Simulation summary

B2 RuAl | r²SCAN | temperature coefficient of resistivity at room temperature 0.37 % per K | resistivity ρ at T = 77 K 0.91 uOhm cm | 8 nm wire resistivity at room temperature along the best of three axes 12 uOhm cm | current-weighted electron mean free path at room temperature 8.8 nm | Drude relaxation time at room temperature 11 fs | κ_e (Wiedemann–Franz, 300 K) 110 W m⁻¹ K⁻¹